DFT results

Task: estimate the r2SCANh result for Sr3WO6 [Cc].
Answer: unit cell volume 1709 Å³ and number of formula units Z 12

Task: estimate the DFT (r2SCAN) result for Ti4GaGeN2 [P-6m2, No. 187].
Answer: volume of the conventional unit cell 102.5 Å³ and number of formula units Z 1

Q: What does MS2 give for Ta4NbHfC4 [C2/m, No. 12]?
A: The unit cell volume (Z = 2) is 257.1 Å³.

Task: estimate the GFN1-xTB (tight binding) result for Mo2S3Se [Pmn2_1, No. 31] (remark: doubtful: it relaxed to a cell whose proportions differ from the given one's by over 8%).
Answer: unit cell volume 221.7 Å³, number of formula units Z 2 and volume per atom 18.47 Å³

Q: What does DFT (PBEsol) give for rock salt TaC [Fm-3m, No. 225]?
A: The unit-cell volume (Z = 4) is 87.51 Å³.

Q: What does DFT (r2SCAN) give for K2LiYH6 [Fm-3m, No. 225]?
A: The unit cell volume is 622.4 Å³, the number of formula units Z is 4 and the volume per atom is 15.56 Å³.

Q: What does MEAM (force field) give for hcp Ti?
A: The unit cell volume is 34.70 Å³, the number of atoms in the cell is 2 and the volume per atom is 17.35 Å³.

Q: What does DFT (r2SCAN) give for SrCuAgPbSSe3 [P1, No. 1]?
A: The volume of the conventional unit cell (8 atoms) is 206.1 Å³ and the volume per atom is 25.77 Å³.

Q: What does MACE-MPA-0 (machine-learned potential) give for TiW4 [Fmmm, No. 69]?
A: The volume of the conventional unit cell (20 atoms) is 321.9 Å³.

Q: What does DFT (r2SCAN) give for PdSnS2 [R-3m, No. 166]?
A: The volume of the unit cell (hexagonal axes, 12 atoms) is 224.3 Å³ and the volume per atom is 18.70 Å³.

Task: estimate the MACE-MPA-0+D3(BJ) (machine-learned potential) result for CdCl2 [P-4m2, No. 115].
Answer: unit cell volume (3 atoms) 87.84 Å³

Q: What does PBE+U give for K3CoZn2F9 [C2/m, No. 12]?
A: The volume of the unit cell (Z = 2) is 422.4 Å³.

Task: estimate the DFT (PBEsol) result for Cu4ZnAl [P-1, No. 2] (remark: doubtful: it relaxed to a cell whose proportions differ from the given one's by over 8%).
Answer: unit-cell volume 73.36 Å³ and number of formula units Z 1

Task: estimate the DFT (r2SCAN) result for Na2Sm2Hg2Tl3 [P-3m1, No. 164].
Answer: cell volume (9 atoms) 239.4 Å³ and volume per atom 26.60 Å³

Q: What does DFT (r2SCAN) give for Y2MnCo2 [Immm, No. 71]?
A: The volume of the conventional unit cell is 188.3 Å³ and the number of formula units Z is 2.

Task: estimate the DFT (PBEsol) result for Pb2CGe [P-4m2].
Answer: unit-cell volume (Z = 2) 195.0 Å³